Computed values

Calculations on tetragonal Sr2Nb5O9(001)/orthorhombic SiB3(010) with r2SCAN+rVV10 yield a shortest nearest-neighbour distance across the interface of 1.73 Å and a potential step due to the interface dipole of -3.43 eV.